Computed values

compound & space group & method & calculated energy band gap [eV] \\
\hline
Ti$_{2}$SSe$_{2}$Te & P3m1 & PBEsol+SOC & 0.0 \\
LiV$_{5}$Cl$_{12}$ & C2/m & HSE06 & 0.9 \\